Calculated properties

We ran SevenNet-0 (machine-learned potential) on Ga2PAs (P3m1) and found that its unit cell volume is 88.83 Å³ and its number of formula units Z is 1.
When Ba3MoS6 (P1) is calculated with r²SCAN, the unit cell volume is 2270 Å³, the number of atoms in the cell is 80 and the volume per atom is 28.38 Å³.
When TiNi2Al3 (P-3m1) is calculated with MEAM (force field), the unit cell volume is 85.23 Å³ and the number of atoms in the cell is 6.
We ran PBE+D4 on Li3Cd (Fm-3m) and found that its unit cell volume (16 atoms) is 291.4 Å³.
When RbK3Na2Al2H12 (Pn-3m) is calculated with r²SCAN, the unit cell volume is 532.4 Å³, the number of atoms in the cell is 40 and the volume per atom is 13.31 Å³.
We ran PBEsol on TaNbMo (P3m1) and found that its unit cell volume is 50.19 Å³ and its number of formula units Z is 1.
When Al2TeSe (R3m) is calculated with LDA, the unit cell volume (hexagonal axes) is 320.9 Å³, the number of formula units Z is 3 and the volume per atom is 26.74 Å³.
We ran PET-MAD-S 1.6 (machine-learned potential) on Ga3AlSb4 (P3m1) and found that its unit cell volume is 232.6 Å³ and its number of formula units Z is 1.
We ran HSE06 on Ca2IrCuC (P4/mmm) and found that its unit cell volume (Z = 1) is 99.58 Å³.
We ran SevenNet-0 (machine-learned potential) on TaTiRu3Co3 (P4mm) and found that its unit cell volume (8 atoms) is 106.2 Å³.
When InGa3P3As (R3m) is calculated with HSE06, the unit cell volume (hexagonal axes) is 535.0 Å³ and the number of formula units Z is 3.
When HoAu3 (Pmmn) is calculated with PBE0, the unit cell volume (8 atoms) is 156.7 Å³.
When Rh6GeBiAs3 (P-6m2) is calculated with r²SCAN, the unit cell volume (Z = 1) is 172.5 Å³ and the volume per atom is 15.68 Å³.
When monazite EuPO4 is calculated with r²SCAN, the unit cell volume is 285.4 Å³ and the number of atoms in the cell is 24.
When NiSbTe (P213) is calculated with r2SCAN+rVV10, the unit cell volume is 251.4 Å³ and the number of formula units Z is 4.
When TiNbSnC (P-6m2) is calculated with PBEsol, the unit cell volume is 119.5 Å³ and the number of formula units Z is 2.
We ran PBE on MnBr2 (P-3m1) and found that its unit cell volume (Z = 1) is 94.20 Å³.
We ran SevenNet-0 (machine-learned potential) on L12 Cu3Au and found that its unit cell volume (4 atoms) is 53.77 Å³ and its volume per atom is 13.44 Å³.
When Rb3Nb2AsSe11 (Cc) is calculated with B3LYP, the unit cell volume is 2335 Å³ and the number of formula units Z is 4.
When Ga2Al2Te5S (Cm) is calculated with HSE06+D3(BJ) (remark: doubtful: this method may have relaxed the cell to another structure than the given one), the unit cell volume is 518.7 Å³ and the number of atoms in the cell is 20.
When GaGe2Sb (I-42d) is calculated with PBEsol, the unit cell volume (16 atoms) is 413.9 Å³ and the volume per atom is 25.87 Å³.
When MgGeO2 (Pnma) is calculated with rev-vdW-DF2, the unit cell volume (Z = 4) is 218.7 Å³.
We ran MACE-MPA-0 (machine-learned potential) on ScCuOSe (Pmm2) and found that its unit cell volume is 64.92 Å³ and its number of formula units Z is 1.
When VI3 (Fddd) is calculated with r2SCAN+rVV10, the unit cell volume (Z = 16) is 2230 Å³.